CrNbS2O10 in P4, #75 / LAK (remark: another spin order may be lower) / magnetic moment 2.24 μB/formula unit
V4Co3Ni5Sn4 in P-43m, #215 / DFT (PBE) / total magnetic moment 0.37 μB per formula unit
BaFeCoP2O8 in R3, #146 / OFR2 (remark: another spin order may be lower) / total magnetic moment per formula unit 7.00 μB
MnZn6 in Cmmm, #65 / DFT (r2SCAN) (remark: another spin order may be lower) / magnetic moment 3.13 μB per formula unit
ScMn12 in I-4m2, #119 / DFT (r2SCAN) / total magnetic moment 0.00 μB per formula unit
AuPdCo6In4 in P3m1, #156 / DFT (PBEsol) (remark: another spin order may be lower) / net moment 7.71 μB/formula unit
Hf5B2O13 in C2, #5 / DFT (PBE) / net moment 0.00 μB/formula unit
Li4CaO in P4/nmm, #129 / DFT (r2SCAN) / magnetic moment 0.00 μB/formula unit
TiRuO4 in P21/c / DFT (PBEsol) / magnetic moment 0.44 μB per formula unit
γ-dicalcium silicate in Pnma, #62 / r2SCAN+rVV10 / magnetic moment 0.00 μB/formula unit
BaCuCr2O8 in P-1 / r2SCAN+U / total spin moment 1.00 μB/formula unit
Cr3Mn3C in Fd-3m, #227 / DFT (r2SCAN) / net moment per formula unit 1.11 μB
vanadium dioxide(R) / r2SCAN+rVV10 / total spin moment per formula unit 1.00 μB
Sr2Sc2CoO6 in Cmce, #64 / DFT (r2SCAN) (remark: another spin order may be lower) / net moment m per formula unit 2.63 μB
Cu2BeCl4 in I-42m, #121 / DFT (r2SCAN) / total spin moment 0.00 μB/formula unit
Fe7SiO12 in Fdd2, #43 / r2SCAN+U (remark: the magnetic order is undecided) / total spin moment 4.0 μB/formula unit
Er2RuAu3Sn2 in P-4m2, #115 / DFT (r2SCAN) (remark: another spin order may be lower) / total spin moment 6.65 μB per formula unit
Ti3VO8 in C222, #21 / DFT (r2SCAN) / magnetic moment 1.00 μB per formula unit
YSc3O in P21/c, #14 / DFT (r2SCAN) / total spin moment 0.00 μB per formula unit
Cs2CoH4 in I4/mmm, #139 / DFT (PBEsol) (remark: another spin order may be lower) / total magnetic moment 1.00 μB per formula unit
BeCN2 in Cmc21, #36 / r2SCAN+rVV10 / magnetic moment per formula unit 0.00 μB
sodium zinc antimonide in P4/nmm, #129 / hybrid DFT (HSE06) / total magnetic moment 0.00 μB per formula unit
Ti2Sb in Cmce, #64 / DFT (PBE) / magnetic moment per formula unit 0.00 μB
Co6In2SnSb in P-6m2, #187 / DFT (PBEsol) (remark: another spin order may be lower) / magnetic moment 5.05 μB per formula unit